Formula & Symmetry & Theory & Result \\
\hline
InBSF₄ & F4̄3m & SevenNet-l3i5 (machine-learned potential) & unit cell volume 385.0 Å³; number of formula units Z 4 \\
W₂Mo₂C₃ & Pmn2₁ & r2SCAN & unit cell volume (14 atoms) 158.3 Å³ \\
In₂SeS & P6̄m2 & PBE+D4 & unit cell volume (8 atoms) 220.8 Å³; volume per atom 27.60 Å³ \\
BaFeNiP₂ & F222 & PBEsol & unit cell volume (20 atoms) 349.7 Å³ \\
Ge3Si2C & I-4m2 & PET-MAD-S 1.6 (machine-learned potential) & unit cell volume (Z = 2) 216.2 Å³ \\
Zr2SiGeO8 & I-4m2 & SCAN+rVV10 & unit cell volume (24 atoms) 271.2 Å³ \\
Zn₂Ga₂O₅ & I4/mmm & r2SCAN & unit cell volume 214.7 Å³; number of formula units Z 2; volume per atom 11.93 Å³ \\
Ni2CuAl3 & P-3m1 & MACE-MPA-0 (machine-learned potential) & unit cell volume (Z = 1) 73.70 Å³ \\
LiNi₅Sn₃ & P6₃22 & r2SCAN & unit cell volume 250.7 Å³; number of formula units Z 2 \\
NiSb₂VO₆ & P2₁/c & PBE+U & unit cell volume 253.8 Å³; number of atoms in the cell 20 \\
ZnSn₃O₄ & I4mm & PBE+D3(BJ) & unit cell volume (Z = 2) 273.3 Å³ \\
HfTiCN & P4/mmm & PW91 & unit cell volume 44.33 Å³; number of formula units Z 1 \\
Cu8Ge & I4/mmm & PBEsol & unit cell volume 210.6 Å³; number of formula units Z 2 \\
Ca₁₂SnSi₃O₄ & Pm & PBEsol & unit cell volume (20 atoms) 413.3 Å³ \\
Fe2AlSi & P4/mmm & SCAN & unit cell volume 42.46 Å³; number of formula units Z 1 \\
dipotassium tetrafluoroberyllate & Pnma & r2SCAN & unit cell volume (28 atoms) 401.0 Å³ \\
calcium dichloride & P4₂/nmc & r2SCAN+rVV10 & unit cell volume 148.2 Å³; number of formula units Z 2; volume per atom 24.70 Å³ \\
TiAlV2C4 & C2/m & PBEsol & unit cell volume (Z = 2) 146.3 Å³ \\
BiB2O3F3 & P1 & HSE06 & unit cell volume 120.2 Å³; number of formula units Z 1 \\
dinickel silicide & Fm3̄m & SCAN+rVV10 & unit cell volume 142.4 Å³; number of formula units Z 4; volume per atom 11.87 Å³ \\
Ca₃Sc₂S₅ & P6₃/mmc & r2SCAN+rVV10 & unit cell volume (20 atoms) 411.6 Å³ \\
NiAg₂In₄ & R3̄m & r2SCAN+rVV10 & unit cell volume (hexagonal axes) 447.3 Å³; number of formula units Z 3 \\
SrLaVO4 & Cmcm & PBEsol & unit cell volume (28 atoms) 365.8 Å³; volume per atom 13.06 Å³ \\
TaVN₂ & Pmn2₁ & rMS-RPBEl & unit cell volume 95.66 Å³; number of atoms in the cell 8 \\